crystal  space group  method  result
CoSiTa4  I422  DFT (r2SCAN)  conventional cell volume (12 atoms) 188.3 Å³; volume per atom 15.69 Å³
CaYRh2  P4/mmm  DFT (r2SCAN)  conventional cell volume 79.44 Å³; number of formula units Z 1